La6CoPd2 (P21/c) was studied in r²SCAN, where its μ_0M_s equals 0.046 T and its spin polarization ratio at the Fermi level equals -11 %. Hf<sub>3</sub>N<sub>4</sub> (C2/m) was studied in r²SCAN+SOC (remark: The undoped crystal's own electrons and holes change the coefficient by 10 μV/K or more up to 10¹⁸ per cm³ at 900 K, and the second set's often at heavier doping and lower temperature too. Those values hang on the gap, and on giving electrons and holes the same relaxation time. r2SCAN usually makes a gap too narrow. HSE06 gives these bands a gap of 1.88 eV), where its relaxation-time-normalized electrical conductivity of the undoped crystal at 900 K equals 0.0044 ×10¹⁸ per Ω m s. Within r²SCAN shifted to the HSE06 gap, VGaCa<sub>2</sub>O<sub>6</sub> (P2<sub>1</sub>/c) is found to have a n(0) of 2.33, an ion-clamped dielectric constant of 5.45, a n(589 nm) of 2.49, an optical anisotropy Δn in the long-wavelength limit of 0.014, a birefringence at 589 nm of 0.021 and an Abbe no. of 9.9. Within r²SCAN+rVV10, SnHgSr (P6<sub>3</sub>mc) is found to have a magnetic moment per atom of 0.00 μB per atom. CdI2-type VI<sub>2</sub> was studied in r²SCAN+D3(BJ)+SOC, where its maximum site-projected spin moment equals 2.691 μB and its magnitude of the largest atomic orbital magnetic moment equals 0.012 μB. Within r²SCAN, quasi-harmonic to first order, Ni3Sb (I4/mmm) is found to have a r2SCAN-calculated average linear thermal expansivity at T = 300 K of 13.4 ×10⁻⁶ K⁻¹, a mean α<sub>L</sub> (r²SCAN, 300–1000 K) of 14.0 ×10⁻⁶ K⁻¹, a mode-averaged Grüneisen parameter at 300 K calculated with the r²SCAN functional of 2.26 and a (∂P/∂T)_V at 300 K (r2SCAN) of 7.11 MPa/K. Within GGA-PBEsol, As on the Ge site in Cu<sub>2</sub>Pd<sub>6</sub>Ge (C2/m) (1 in every 4 substituted) is found to have a substitution energy of 0.61 eV. Within r²SCAN, Zn<sub>6</sub>VO<sub>16</sub>P<sub>3</sub> (P1) is found to have an atomic volume of 12.9 A^3/atom.